Computed values

[r2SCAN+rVV10] KH₄Cl₅ (I4₁/a): density = 1.57 g/cm3, decomposition energy ΔEd (compound minus competing phases) = 18 meV per atom, atomization energy per atom = 2.64 eV/atom
[r2SCAN+rVV10] Ba2IrPtBr (P-6m2): density = 8.14 g/cm3, atomization energy per atom = 5.13 eV/atom, Fermi-level density of states = 0.336 per eV per atom
[r²SCAN] SnFeMn₃As (Pmm2): density = 6.98 g/cm3, atomization energy per atom = 3.56 eV/atom, Fermi-level density of states = 0.42 per eV per atom
[r2SCAN+rVV10] wolframite-type TaScO₄ (P2/c): density = 6.95 g/cm3, decomposition energy ΔEd (compound minus competing phases) = -74 meV per atom, atomization energy per atom = 7.52 eV/atom